Calculated properties

According to revPBE0, AgHg₂GaTe₄ [I4̄2m] ((001) in-plane biaxial strain of -1.5%) has a computed energy band gap of 1.16 eV.
At the HSE06 level, Ag₃MgF₇ [C2/m] shows a computed energy band gap of 1.61 eV.
At the HSE06+D3 level, Bi₂SnSe₄ [R3̄m] shows a computed energy band gap of 0.52 eV.
According to SOGGA11, C₂CuN₂Se₂ [C2/m] (at a pressure of 2 GPa) has a computed energy band gap of 0.00 eV.
According to r²SCAN, KH₂Cl₃ [C2/c] has a computed energy band gap of 6.21 eV.
In experiments on unstrained CdSe (α, P63mc), the band gap is 1.74 eV (298 K). According to r2SCAN0, cadmoselite (CdSe) ((101̄0) in-plane biaxial strain of -0.5%) has a computed energy band gap of 2.49 eV.
At the SCAN level, Ga2AlP2Sb [I-4m2] (at 4.5 GPa) shows a computed energy band gap of 0.82 eV.
At the HSE06 level, Hf₃S₂Se₃Te [P3m1] shows a computed energy band gap of 0.00 eV.
According to HSE06, La2Bi2O7 [P21] has a computed energy band gap of 1.44 eV.
According to HSE06, MgHgS₂ [Pna2₁] has a computed energy band gap of 2.40 eV.
According to DD-RSH-CAM with spin-orbit coupling, BeGeAs₂ [I4̄2d] has a computed energy band gap of 1.19 eV.
At the HSE06 level, LuBi₂O₄Br [P4/mmm] shows a computed energy band gap of 2.38 eV.
At the r2SCAN+rVV10 level, Ba6IrAu [C2/m] shows a computed energy band gap of 0.00 eV.
According to r²SCAN, CsLi₂F₃ [I4/mmm] has a computed energy band gap of 8.16 eV.
At the HSE06 level, Sc₆AsP₅ [C2/m] shows a computed energy band gap of 0.00 eV.
According to HSE06, CaInCrF₆ [P312] has a computed energy band gap of 4.58 eV.
In the lab, bulk Au2Al (phase not stated) shows a band gap of 0 eV (metallic, no gap). At the HSE03 level, a (110)-oriented surface of Au₂Al [Fm3̄m] (12.7 Å thick layer) shows a computed energy band gap of 0.00 eV.
According to HISS, ZrSi₂CGe₂ [Imm2] ((100) in-plane biaxial strain of +3%) has a computed energy band gap of 0.00 eV.
At the r²SCAN level, Y₃SbP₂ [P3̄m1] shows a computed energy band gap of 0.00 eV.
According to HSE06, NaLi₃Mg₄F₁₂ [Im3̄] has a computed energy band gap of 9.64 eV.
According to HSE06, rhombohedral LaOF [R3̄m] has a computed energy band gap of 5.85 eV.
According to DD-RSH-CAM+SOC, BaMg₂Hg₃O₆ [C2/m] has a computed energy band gap of 4.46 eV.
At the HSE06 level, TaWSe₄ [P6̄m2] shows a computed energy band gap of 0.00 eV.
According to r2SCANh, Pb₄V₂O₄(Se₂O₅)(SeO₃)₄ [Fdd2] (r2SCAN-optimized structure) has a computed energy band gap of 3.31 eV.